## GeSe/GaTe bilayer
r2SCAN+rVV10 with HSE06 band edges results
remark: this method failed a lab check: barrier for holes
band offset VBM(GaTe) − VBM(GeSe): -0.692 eV

## Mo0.75W0.25Se2 on MoSeS
r2SCAN+rVV10 with HSE06 band edges results
remark: this method failed a lab check: barrier for holes
band offset VBM(MoSeS) − VBM(Mo₀.₇₅W₀.₂₅Se₂): -0.739 eV

## LaOCl/PtO₂ bilayer
r2SCAN+rVV10 with HSE06 band edges results
remark: this method failed a lab check: barrier for holes
band offset VBM(PtO₂) − VBM(LaOCl): -0.181 eV

## ZrSSe/BiBrTe bilayer
r2SCAN+rVV10 with HSE06 band edges results
remark: this method failed a lab check: barrier for holes
band offset VBM(BiBrTe) − VBM(ZrSSe): 0.344 eV

## SnS/CdPSe₃ bilayer
r2SCAN+rVV10 with HSE06 band edges results
remark: this method failed a lab check: barrier for holes
band offset VBM(CdPSe₃) − VBM(SnS): -1.112 eV

## PtSTe/MoₓW₁₋ₓSe₂ (x = 0.5) bilayer
r2SCAN+rVV10 with HSE06 band edges results
remark: this method failed a lab check: barrier for holes
band offset VBM(Mo₀.₅W₀.₅Se₂) − VBM(PtSTe): -0.406 eV

## PtTeSe/PtSe₂ bilayer
r2SCAN+rVV10 with HSE06 band edges results
remark: this method failed a lab check: barrier for holes
band offset VBM(PtSe₂) − VBM(PtTeSe): -0.276 eV

## MoTe2 on Mo0.25W0.75Te2
r2SCAN+rVV10 with HSE06 band edges results
remark: this method failed a lab check: barrier for holes
band offset VBM(Mo₀.₂₅W₀.₇₅Te₂) − VBM(MoTe₂): 0.270 eV

## SnSe/MoSSe bilayer
r2SCAN+rVV10 with HSE06 band edges results
remark: this method failed a lab check: barrier for holes
band offset VBM(MoSSe) − VBM(SnSe): -0.810 eV

## PbI2 on SnS
r2SCAN+rVV10 with HSE06 band edges results
remark: this method failed a lab check: barrier for holes
band offset VBM(SnS) − VBM(PbI₂): 1.714 eV

## WSi2N4 on GaTe
r2SCAN+rVV10 with HSE06 band edges results
remark: this method failed a lab check: barrier for holes
band offset VBM(GaTe) − VBM(WSi₂N₄): 0.0853 eV

## MoSTe/MoTe₂ bilayer
r2SCAN+rVV10 with HSE06 band edges results
remark: this method failed a lab check: barrier for holes
band offset VBM(MoTe₂) − VBM(MoSTe): -0.291 eV

## HfS₃/BiITe bilayer
r2SCAN+rVV10 with HSE06 band edges results
remark: this method failed a lab check: barrier for holes
band offset VBM(BiITe) − VBM(HfS₃): 0.760 eV

## WSeTe/phosphorene bilayer
r2SCAN+rVV10 with HSE06 band edges results
remark: this method failed a lab check: barrier for holes
band offset VBM(phosphorene) − VBM(WSeTe): -0.643 eV

## PtTe₂/HfSeS bilayer
r2SCAN+rVV10 with HSE06 band edges results
remark: unreliable, as it has next to no gap; this method failed a lab check: barrier for holes
band offset VBM(HfSeS) − VBM(PtTe₂): -1.408 eV

## HfNBr/MoS₂ bilayer
r2SCAN+rVV10 with HSE06 band edges results
remark: this method failed a lab check: barrier for holes
band offset VBM(MoS₂) − VBM(HfNBr): 0.749 eV

## CdCl₂/WTeSe bilayer
r2SCAN+rVV10 with HSE06 band edges results
remark: this method failed a lab check: barrier for holes
band offset VBM(WTeSe) − VBM(CdCl₂): 3.52 eV

## MgAl2S4 on PtTeSe
r2SCAN+rVV10 with HSE06 band edges results
remark: this method failed a lab check: barrier for holes
band offset VBM(PtTeSe) − VBM(MgAl₂S₄): 0.347 eV

## MoTeS on ZrNCl
r2SCAN+rVV10 with HSE06 band edges results
remark: this method failed a lab check: barrier for holes
band offset VBM(ZrNCl) − VBM(MoTeS): -1.16 eV

## WSeS/MoTe₂ bilayer
r2SCAN+rVV10 with HSE06 band edges results
remark: this method failed a lab check: barrier for holes
band offset VBM(MoTe₂) − VBM(WSeS): 0.782 eV

## WSe₂/MgPSe₃ bilayer
r2SCAN+rVV10 with HSE06 band edges results
remark: this method failed a lab check: barrier for holes
band offset VBM(MgPSe₃) − VBM(WSe₂): -1.37 eV

## MoₓW₁₋ₓSe₂ (x = 0.75)/MoSe₂ bilayer
r2SCAN+rVV10 with HSE06 band edges results
remark: this method failed a lab check: barrier for holes
band offset VBM(MoSe₂) − VBM(Mo₀.₇₅W₀.₂₅Se₂): -0.102 eV

## Cu₂WS₄/In2Se3-tet bilayer
r2SCAN+rVV10 with HSE06 band edges results
remark: this method failed a lab check: barrier for holes
band offset VBM(In₂Se₃-tet) − VBM(Cu₂WS₄): 0.837 eV

## LaOCl/TiNBr bilayer
r2SCAN+rVV10 with HSE06 band edges results
remark: this method failed a lab check: barrier for holes
band offset VBM(TiNBr) − VBM(LaOCl): 1.10 eV